Q: What does r2SCAN give for SrVO2(PO4) (P21/c)?
A: The constant-volume heat capacity at 50 K is 25.2 J/(mol K), the constant-volume heat capacity at 100 K is 64.8 J/(mol K), the constant-volume heat capacity at 200 K is 120.6 J/(mol K), the constant-volume heat capacity at 298 K is 153.0 J/(mol K), the constant-volume heat capacity at 600 K is 197.1 J/(mol K) and the constant-volume heat capacity at 1000 K is 213.3 J/(mol K).

Q: What does r2SCAN+U give for Eu2MnSi2O7 (P-421m)?
A: The vib. entropy (50 K) is 29 J/(mol K), the vib. entropy (100 K) is 85 J/(mol K), the vib. entropy (200 K) is 185 J/(mol K), the vib. entropy (298 K) is 263 J/(mol K), the vib. entropy (600 K) is 434 J/(mol K) and the vib. entropy (1000 K) is 577 J/(mol K).

Q: What does r2SCAN give for CuNi2S4 (Cmmm)?
A: The energy above the convex hull is 21 meV atom⁻¹, the cohesive energy is 3.98 eV per atom, the electronic DOS g(EF) is 0.27 per eV per atom, the band-structure Sommerfeld coefficient γ_band is 4.48 mJ/(mol K²) and the calculated density is 4.71 g/cc.
Experiment gives CuNi2S4 (fletcherite, Fd-3m) a density of 4.76 g/cm³.

Task: estimate the r2SCAN result for BaMg4GeSi2 (P4/mmm).
Answer: energy above the convex hull 0.0 meV atom⁻¹, cohesive energy 3.16 eV per atom, electronic DOS g(EF) 0.09 per eV per atom, band-structure Sommerfeld coefficient γ_band 1.76 mJ/(mol K²) and calculated density 3.28 g/cc

Task: estimate the r2SCAN result for BaMgIn6 (P4/mmm).
Answer: energy above the convex hull 30 meV atom⁻¹, cohesive energy 2.60 eV per atom, electronic DOS g(EF) 0.30 per eV per atom, band-structure Sommerfeld coefficient γ_band 5.60 mJ/(mol K²) and calculated density 6.09 g/cc

Task: estimate the r2SCAN+rVV10 result for InTa2Te4 (Imm2).
Answer: energy above the convex hull 94 meV atom⁻¹, cohesive energy 4.52 eV per atom, electronic DOS g(EF) 0.49 per eV per atom, band-structure Sommerfeld coefficient γ_band 8.05 mJ/(mol K²), calculated density 7.96 g/cc and formation enthalpy with spin-orbit coupling -0.323 eV per atom

Task: estimate the r2SCAN result for AgBiSCl2 (Cmcm).
Answer: lowest zone-centre optic mode frequency (negative when imaginary) 11.65 cm⁻¹, mean linear expansion coefficient α at 300 K 20.18 ×10⁻⁶ K⁻¹, Gruneisen gamma at 300 K 1.476, heat capacity at constant pressure (300 K) 122.10 J/(mol K) and 298.15 K entropy 209.85 J/(mol K)

Q: What does r2SCAN give for CaY2O4 (Fd-3m)?
A: The vib. entropy (50 K) is 7.0 J/(mol K), the vib. entropy (100 K) is 30.8 J/(mol K), the vib. entropy (200 K) is 91.0 J/(mol K), the vib. entropy (298 K) is 143.5 J/(mol K), the vib. entropy (600 K) is 252.7 J/(mol K) and the vib. entropy (1000 K) is 338.8 J/(mol K).

Q: What does r2SCAN give for SrMg4In4 (P42/nmc)?
A: The energy above the convex hull is 90 meV atom⁻¹, the cohesive energy is 2.23 eV per atom, the electronic DOS g(EF) is 0.34 per eV per atom, the band-structure Sommerfeld coefficient γ_band is 7.29 mJ/(mol K²) and the calculated density is 4.46 g/cc.

Q: What does PBEsol+DMFT give for a film, in (001) orientation, of Ti2Co (about 10 Å thick ({100} on the underlying cubic axes), with Nb for the outermost Ti)?
A: The γ is 25.284 mJ/(mol K²).

Task: estimate the r2SCAN result for Ba2SrTeO6 (R-3).
Answer: theoretical density at a temperature of 300 K 6.04 g/cc, static bulk modulus 109 GPa, volumetric elastic modulus at 0 K 106 GPa, volumetric elastic modulus at 300 K 104 GPa, constant-pressure heat capacity at 300 K 206 J/(mol K) and gravimetric heat capacity (T = 300 K) 0.352 J g⁻¹ K⁻¹

Q: What does r2SCAN+rVV10 give for KCeRhS3 (P21/m)?
A: The energy above the convex hull is 160 meV atom⁻¹, the cohesive energy is 4.85 eV per atom, the electronic DOS g(EF) is 0.46 per eV per atom, the band-structure Sommerfeld coefficient γ_band is 6.48 mJ/(mol K²) and the calculated density is 4.15 g/cc.

Q: What does PBEsol+DMFT give for CoPdAgIn (Pmmm) (+1.5% shear strain between [001] and [010])?
A: The γ is 129.68 mJ/(mol K²).

Task: estimate the r2SCAN result for Mn4Rh2As3 (Amm2).
Answer: energy above the convex hull 10 meV atom⁻¹, cohesive energy 4.07 eV per atom, electronic DOS g(EF) 0.38 per eV per atom, band-structure Sommerfeld coefficient γ_band 8.01 mJ/(mol K²) and calculated density 7.89 g/cc

Task: estimate the r2SCAN result for Bi2PdO4 (P4/ncc).
Answer: vib. entropy (50 K) 24.5 J/(mol K), vib. entropy (100 K) 63.0 J/(mol K), vib. entropy (200 K) 130.2 J/(mol K), vib. entropy (298 K) 183.4 J/(mol K), vib. entropy (600 K) 293.3 J/(mol K) and vib. entropy (1000 K) 379.4 J/(mol K)

Q: What does r2SCAN give for Ag2PdCr2S6 (C2/m)?
A: The constant-volume heat capacity at 50 K is 63 J/(mol K), the constant-volume heat capacity at 100 K is 132 J/(mol K), the constant-volume heat capacity at 200 K is 216 J/(mol K), the constant-volume heat capacity at 298 K is 244 J/(mol K), the constant-volume heat capacity at 600 K is 266 J/(mol K) and the constant-volume heat capacity at 1000 K is 272 J/(mol K).

Q: What does r2SCAN give for BaAgIn2Pb (I4mm)?
A: The energy above the convex hull is 0.0 meV atom⁻¹, the cohesive energy is 2.96 eV per atom, the electronic DOS g(EF) is 0.26 per eV per atom, the band-structure Sommerfeld coefficient γ_band is 3.05 mJ/(mol K²), the calculated density is 7.70 g/cc and the formation enthalpy with spin-orbit coupling is -0.468 eV per atom.

Q: What does PBEsol+DMFT give for Hf5TaVC3 (P3m1) (at 4.5 GPa)?
A: The γ is 31.96 mJ/(mol K²).

Q: What does r2SCAN give for La2YAlO6 (R-3)?
A: The lowest zone-centre optic mode frequency (negative when imaginary) is 79.82 cm⁻¹, the mean linear expansion coefficient α at 300 K is 6.800 ×10⁻⁶ K⁻¹, the Gruneisen gamma at 300 K is 1.277, the heat capacity at constant pressure (300 K) is 200.6 J/(mol K) and the 298.15 K entropy is 218.1 J/(mol K).

Task: estimate the PBEsol+DMFT result for RuAl3 (Pmmn).
Answer: γ 6.552 mJ/(mol K²)

Q: What does r2SCAN give for CrFe3Sb4 (P-3m1)?
A: The energy above the convex hull is 98 meV atom⁻¹, the cohesive energy is 3.40 eV per atom, the electronic DOS g(EF) is 0.55 per eV per atom, the band-structure Sommerfeld coefficient γ_band is 10.32 mJ/(mol K²), the calculated density is 7.65 g/cc and the formation enthalpy with spin-orbit coupling is 0.062 eV per atom.

Task: estimate the r2SCAN+rVV10 result for LiSbPo2 (C2/c).
Answer: energy above the convex hull 45 meV atom⁻¹, cohesive energy 2.67 eV per atom, electronic DOS g(EF) 0.12 per eV per atom, band-structure Sommerfeld coefficient γ_band 1.16 mJ/(mol K²), calculated density 7.37 g/cc and formation enthalpy with spin-orbit coupling -0.290 eV per atom

Q: What does PBEsol+DMFT give for BaCu3O4 (Cmmm) (+3% uniaxial strain along [001])?
A: The γ is 24.456 mJ/(mol K²).

Task: estimate the r2SCAN result for La6NiZn5 (Immm).
Answer: energy above the convex hull 20 meV atom⁻¹, cohesive energy 3.27 eV per atom, electronic DOS g(EF) 0.69 per eV per atom, band-structure Sommerfeld coefficient γ_band 19.6 mJ/(mol K²) and calculated density 6.59 g/cc